First-principles data

Q: What does r²SCAN give for Al1 Mo2 Tc3 W1 (P4/mmm)?
A: The G is 134 GPa and the elastic modulus (E) is 344 GPa.

Task: estimate the r²SCAN result for ordered FeGa₀.₅Al₀.₅ (Pmmm).
Answer: G 70 GPa

Task: estimate the r2SCAN+U result for Fe1 Li1 O7 P2 (P1̄).
Answer: G 40 GPa and elastic modulus (E) 102 GPa

Task: estimate the r²SCAN result for L12 MgPt₃.
Answer: G 85.8 GPa, elastic modulus (E) 226 GPa, Poisson's ratio 0.32, mass density 16.7 g/cm^3, K 205 GPa and Ranganathan–Ostoja-Starzewski anisotropy index 0.54

Q: What does r²SCAN give for HfTaMn2Ir2Al2 (P-4m2)?
A: The G is 63.0 GPa, the elastic modulus (E) is 169 GPa, the Poisson's ratio is 0.34, the mass density is 12.3 g/cm^3, the K is 176 GPa and the Ranganathan–Ostoja-Starzewski anisotropy index is 3.3.

Q: What does r2SCAN+rVV10 give for As1 Nb1 O5 (C2/c)?
A: The G is 145 GPa and the elastic modulus (E) is 364 GPa.

Q: What does MS2 give for Hf1 Nb2 S2 Ta1 (P4mm)?
A: The G is 54 GPa and the elastic modulus (E) is 133 GPa.

Q: What does r²SCAN give for Ag8 Al4 La1 (I4/mmm)?
A: The G is 30.6 GPa, the elastic modulus (E) is 83.0 GPa, the Poisson's ratio is 0.36, the mass density is 7.83 g/cm^3, the K is 96.5 GPa and the Ranganathan–Ostoja-Starzewski anisotropy index is 1.3.